DFT results

Calculations on a sheet of InSbS3 (C2/m) (2 layers) with r²SCAN+D3(BJ) yield a cleavage energy of 0.29 J/m².
Calculations on a freestanding sheet of Hf3 Se8 Ti1 (P2/m) (thickness of 2 layers) with r²SCAN+D3(BJ) yield a cleavage energy of 0.37 J/m².